DFT results

Q: What does DFT-r2SCAN give for monoclinic AlCaGe2Sn [Cm, No. 8]?
A: The DOS near EF (about ±0.4 eV) is 0.220 states/eV per atom and the maximum zone-centre phonon frequency ω_max of the modelled cell is 257.4 cm-1.

Task: estimate the r2SCAN+SOC result for negative charge carriers (e⁻) in monoclinic AsBaO6V [P21/c, No. 14] (remark: The electrons are so heavy that they may hop rather than move in bands, which the calculation assumes).
Answer: maximum S²σ/τ at 300 K 3.4 ×10¹⁰ W/(m K² s), maximum S²σ/τ at 600 K 2.4 ×10¹⁰ W/(m K² s) and maximum S²σ/τ at 900 K 1.8 ×10¹⁰ W/(m K² s)